Simulation summary

MgVF5 in C2/c | HSE06 hybrid DFT | unit cell volume (28 atoms): 337.8 Å³
ordered Cs2MgSn0.5Si0.5 in No. 38 | HSE06 hybrid DFT | unit cell volume: 728.6 Å³ | number of atoms in the cell: 16
CoCu2Al2 in No. 139 | DFT (PBEsol) | unit cell volume: 127.9 Å³ | number of atoms in the cell: 10
ordered AgCl0.5Br0.5 in No. 42 | DFT (PBEsol) | unit cell volume: 955.8 Å³ | number of atoms in the cell: 32
HfZrTi2Al3 in No. 38 | MACE-MPA-0 (machine-learned potential) | unit cell volume (14 atoms): 252.1 Å³
LiNbPtCd in No. 216 | DFT (PBE) | unit cell volume: 260.3 Å³ | number of formula units Z: 4
HfTiSn2O8 in P3m1 | DFT (PBEsol) | unit cell volume: 335.7 Å³ | number of formula units Z: 1
titanium(IV) nitride in No. 62 | DFT (PBEsol) | unit cell volume: 273.2 Å³ | number of atoms in the cell: 28
Ga2PAs in No. 8 | MACE-MPA-0 (machine-learned potential) | unit cell volume: 532.4 Å³ | number of formula units Z: 6
LiVTe2 in No. 194 | DFT (PBEsol) | unit cell volume: 166.8 Å³ | number of formula units Z: 2
Rh3Ag in No. 65 | N12 | unit cell volume (8 atoms): 115.3 Å³
B3AsP2 in No. 156 | r2SCAN meta-GGA | unit cell volume: 148.1 Å³ | number of formula units Z: 2
LiMn2BiO4 in P4/nmm | PBE+U | unit cell volume (Z = 2): 236.3 Å³ | volume per atom: 14.77 Å³
Ag2HgSiS4 in No. 31 | HSE06 hybrid DFT | unit cell volume: 360.9 Å³ | number of formula units Z: 2 | volume per atom: 22.56 Å³
Cs3Nb2AsSe11 in No. 9 | HSE06 hybrid DFT | unit cell volume (Z = 4): 2297 Å³
HfB2O5 in No. 14 | r2SCAN0 | unit cell volume: 267.5 Å³ | number of atoms in the cell: 32
ZrHfCN in No. 123 | MACE-MPA-0 (machine-learned potential) | unit cell volume (4 atoms): 48.96 Å³
Co7Ir in No. 225 | r2SCAN meta-GGA | unit cell volume: 368.3 Å³ | number of formula units Z: 4
Hf2SiGe in No. 47 | PW91 | unit cell volume: 74.33 Å³ | number of formula units Z: 1
α-zirconium | r2SCAN meta-GGA | unit cell volume (2 atoms): 47.02 Å³
Ca5Au4Mg in No. 123 | SevenNet-0 (machine-learned potential) | unit cell volume: 256.8 Å³ | number of atoms in the cell: 10
Na3ErCl6 in No. 12 | r2SCAN meta-GGA | unit cell volume: 526.4 Å³ | number of formula units Z: 2
ThRhSn in No. 189 | r2SCAN meta-GGA | unit cell volume: 203.1 Å³ | number of atoms in the cell: 9
Zn3Sn2P4Te in No. 22 | r2SCAN+rVV10 | unit cell volume: 2806 Å³ | number of formula units Z: 12